Computed values

Calculations on BaFeTeO6 (space group P312, #149) with r2SCAN+U and HSE06 yield an ε_∞ of 4.32, an ε_0 − ε_∞ of 8.64, a RI of 2.08, a Δn of 0.432, a below-bandgap Fresnel reflectance of 0.123 and an electronic polarisability of 16.9 Å³ per formula unit. With LDA, we obtain for ZrTiSe2Te2 (space group P3m1, #156) a volume of 24.0 Å3/atom. Calculations on the magnesium cadmium zinc telluride MgCd4Zn2Te7 (space group Imm2, #44) (uniaxially strained by -1% along [100]) with r²SCAN yield a volume of 32.9 Å3/atom. With r2SCAN+rVV10, we obtain for a (110)-oriented surface of Cu3O2(AsF6) (space group C2/m, #12) (top layer F, then F and F) a vacuum work function of 6.68 eV. Calculations on defect chalcopyrite zinc aluminum selenide with r²SCAN yield an E_hull of 0.0 meV atom⁻¹, a cohesive energy of 3.67 eV per atom and a calculated density of 4.27 g/cm³. Experiment gives ZnAl2Se4 (I-4) a density of 4.37 g/cm³ (chalcopyrite type). With r2SCAN+rVV10 shifted to the HSE06 gap, we obtain for the lithium protactinium selenide Li2PaSe3 (space group Immm, #71) a calculated E_onset − E_g of 0.07 eV, an optical absorption edge at 10 μm⁻¹ (direct transitions only) of 3.81 eV, a direct optical absorption coefficient α at λ = 589 nm of 1.5 per μm and a η_max of an ideal 0.5 μm thick solar cell (direct transitions only) of 17.2 %. Calculations on electrons in Y2CH2 (space group P-3m1) with HSE06 + spin-orbit coupling yield a thermopower S with 1e+18 carriers/cm³ at 600 K of -37 μV K⁻¹, a thermopower S with 1e+19 carriers/cm³ at 600 K of -40 μV K⁻¹, a thermopower S with 1e+20 carriers/cm³ at 600 K of -64 μV K⁻¹ and a thermopower S with 1e+21 carriers/cm³ at 600 K of -74 μV K⁻¹. Calculations on palladium diarsenide (space group C2/c, #15) (evaluated at temperature T = 600 K) with r²SCAN yield a median heat-carrier speed in the most thermally conductive direction of 2.0 km s⁻¹ and a median τ of heat-carrying phonons along the κ_max direction of 19 ps.